GW (G₀W₀@r2SCAN) gives SO2 (sulfur(IV) oxide) (Aea2) (external pressure of 2 GPa) a calculated Eg^dir of 6.909 eV.
HSE06 predicts that Al8N2P4SbAs (Fmm2) (uniaxial ε_[001] = +4.5%, ε⊥ = 0) has a calculated Eg^dir of 0.650 eV.
evGW@r2SCAN predicts that BTe (R3m) has a calculated Eg^dir of 3.621 eV.
LDA gives PbS3 (P2_1/m) (external pressure of 1.5 GPa) (remark: doubtful: the gap is so narrow that the bands may be crossed or inverted) a calculated Eg^dir of 0.167 eV.
v2-sregTM predicts that HfSe3 (P21/m) (+2.25% shear strain between [100] and [010]) has a calculated Eg^dir of 0.747 eV.
HSE06 gives Lu2Pt2O7 (Fd-3m) (-3.6% (111) biaxial strain, out-of-plane dimension fixed) a calculated Eg^dir of 3.953 eV and a median energy of optical excitations of 8.396 eV.
HSE06+D3(BJ) gives rhombohedral tungsten disulphide (uniaxial ε_[1-100] = +2.4%, ε⊥ = 0) a calculated Eg^dir of 2.177 eV. As measured, unstrained WS2 (3R, R3m) has a smallest direct gap of 2.06 eV (77 K, A exciton transition energy, exciton binding not added).
r2SCAN predicts that Mg2CdZnTe4 (I-42m) (+2% biaxial strain in the (001) plane) has a calculated Eg^dir of 2.029 eV.
WC gives Rb2SrCdBi2 (P-4m2) (remark: doubtful: the gap is so narrow that the bands may be crossed or inverted) a calculated Eg^dir of 0.123 eV.
evGW@r2SCAN gives CdIn2GeP4 (I-42m) (on the lattice of CdIn2GeAs4) a calculated Eg^dir of 0.821 eV.
HSE06 gives KHCl2 (R-3m) a calculated Eg^dir of 6.607 eV.
HSE06 gives YAlN2 (P2/m) a calculated Eg^dir of 1.849 eV.
HSE12 predicts that K2TeBr3Cl3 (Cm) (in the Rb2TeBr3Cl3 lattice) has a calculated Eg^dir of 3.651 eV.
GLLB-SC gives Bi4Sb2S3 (P-3m1) (+2.25% (0001) biaxial strain) (remark: doubtful: the k-points may have missed a band edge, or a crossing of bands) a calculated Eg^dir of 1.173 eV.
HSE06 gives TlRbSn2O3 (R-3m) (in the CsRbSn2O3 lattice) a calculated Eg^dir of 2.333 eV and a median energy of optical excitations of 4.835 eV.
r2SCAN gives In3GaTeS3 (Pm) (+1% (001) biaxial strain, out-of-plane dimension fixed) a calculated Eg^dir of 1.673 eV.